Calculated properties

BaAu2F8 [I-4, No. 82] | r2SCAN meta-GGA | Fröhlich α (electrons) 14.4 | mean energy of the longitudinal polar phonons 23 meV
Ca2ZrSe4 [Pbam, No. 55] | r2SCAN+rVV10 and r2SCAN | Fröhlich α (electrons) 2.55 | electron polaron stabilization energy 60 meV | Fröhlich α (holes) 2.33 | h⁺ polaron binding energy 54 meV
HP3-SiS2 | r2SCAN meta-GGA | Fröhlich α (electrons) 0.754 | electron polaron stabilization energy 42 meV | electron-polaron mass m_pol 0.59 mₑ | Fröhlich α (holes) 1.16 | h⁺ polaron binding energy 64 meV | hole effective mass including the polaron correction 1.5 mₑ
Ho3GaO6 [Cmc21, No. 36] | r2SCAN meta-GGA | Fröhlich α (electrons) 1.78 | electron polaron stabilization energy 121 meV | electron-polaron mass m_pol 0.62 mₑ | Fröhlich α (holes) 4.58 | h⁺ polaron binding energy 325 meV | mean energy of the longitudinal polar phonons 66 meV